{"compound": "Li2SnS3", "space_group": "C2/c", "method": "DFT-r2SCAN", "remark": "the crystal is unstable", "energy to give off solid S [eV per S atom]": 0.68}